First-principles data

Ir11Zn6B6 (space group No. 47) by r²SCAN => volume of the conventional unit cell 279.7 Å³, number of formula units Z 1, volume per atom 12.16 Å³
Pb4Sn2Bi2O13 (space group No. 44) by GGA-PBE => cell volume V (Z = 2) 656.9 Å³
BaHgO2 (space group No. 194) by r2SCANh => volume of the unit cell 183.6 Å³, number of formula units Z 2
NaCl-type lanthanum monotelluride by r²SCAN => cell volume 273.9 Å³, number of formula units Z 4, volume per atom 34.23 Å³
ZrCo2P2 (space group No. 164) by r2SCAN+rVV10 => unit cell volume 69.08 Å³, number of atoms in the cell 5
CuIn2AsTe2 (space group No. 119) by GGA-PBEsol => unit-cell volume 348.2 Å³, number of formula units Z 2, volume per atom 29.02 Å³
Ca2YbCu2O4Br2 (space group No. 139) by r2SCAN+U+rVV10 => volume of the conventional unit cell (22 atoms) 345.6 Å³, volume per atom 15.71 Å³
MgScGa2 (space group No. 123) by HSE => unit cell volume 72.44 Å³, number of atoms in the cell 4
W2Mo3 (space group No. 139) by EAM (force field) => cell volume V 158.4 Å³, number of formula units Z 2
Na3ReO2N2 (space group No. 42) by r2SCAN+rVV10 => unit cell volume (Z = 4) 505.6 Å³
NiCuSi (space group No. 216) by GGA-PBEsol => cell volume (Z = 4) 154.9 Å³
PdCu3Zn4 (space group No. 123) by r²SCAN => unit cell volume 103.0 Å³, number of atoms in the cell 8
chiolite (Na5Al3F14) by vdW-DF3-opt2 => cell volume 511.3 Å³, number of atoms in the cell 44, volume per atom 11.62 Å³
ordered Mg0.5Zn0.5S0.5Se0.5 (space group No. 160) by LDA => unit cell volume (hexagonal axes, 12 atoms) 268.1 Å³
alpha-boron suboxide by GGA-PBE => unit cell volume (hexagonal axes) 310.0 Å³, number of formula units Z 6, volume per atom 7.380 Å³
distrontium cuprate (Sr2CuO3) (space group No. 71) by r2SCAN+U+rVV10 => volume of the conventional unit cell (12 atoms) 171.8 Å³
CaMgCu (space group No. 14) by PET-MAD-S 1.6 (machine-learned potential) => unit-cell volume 276.1 Å³, number of formula units Z 4
In3SBr7 (space group No. 156) by r2SCAN+rVV10 => conventional cell volume 319.7 Å³, number of atoms in the cell 11
Ti2NiGa (space group No. 123) by MACE-MPA-0 (machine-learned potential) => cell volume (Z = 1) 57.92 Å³
Ag4Zn (space group Immm) by HSE => unit cell volume 171.2 Å³, number of formula units Z 2, volume per atom 17.12 Å³
ordered Cd0.75Zn0.25O (space group No. 215) by MACE-MPA-0 (machine-learned potential) => cell volume 125.6 Å³, number of atoms in the cell 8
ZrMoN2 (space group No. 166) by PBE+rVV10L => unit cell volume (hexagonal axes) 132.1 Å³, number of formula units Z 3, volume per atom 11.00 Å³
As10Te3 (space group No. 166) by rev-vdW-DF2 => volume of the unit cell (hexagonal axes, 39 atoms) 937.8 Å³
Nb2VMo (space group No. 225) by r²SCAN => unit cell volume 259.1 Å³, number of formula units Z 4